Compound	Space group	Functional	Result
copper selenophosphate	Pmn21, no. 31	r²SCAN	Fröhlich polaron constant α of conduction electrons 0.052; electron polaron binding energy Ep 1.3 meV; electron-polaron mass m_pol 0.087 mₑ; Fröhlich polaron coupling constant for holes 0.118; hole polaron stabilization energy 3.1 meV; mean longitudinal optical phonon energy 25 meV
Ca2Si5N8	Cc, no. 9	r²SCAN	Fröhlich polaron constant α of conduction electrons 1.74; electron polaron binding energy Ep 125 meV; electron-polaron mass m_pol 0.80 mₑ; Fröhlich polaron coupling constant for holes 4.27; hole polaron stabilization energy 320 meV; polaron mass for holes 10 mₑ
GaAsO4	C2221	r²SCAN	Fröhlich polaron constant α of conduction electrons 1.81; electron polaron binding energy Ep 119 meV; electron-polaron mass m_pol 0.65 mₑ; Fröhlich polaron coupling constant for holes 5.25; hole polaron stabilization energy 365 meV; polaron mass for holes 19 mₑ
4H-tin disulfide	P63mc, no. 186	r2SCAN+rVV10 and r2SCAN	Fröhlich polaron constant α of conduction electrons 0.852; electron polaron binding energy Ep 32 meV; electron-polaron mass m_pol 0.47 mₑ; Fröhlich polaron coupling constant for holes 1.71; hole polaron stabilization energy 65 meV; polaron mass for holes 2.1 mₑ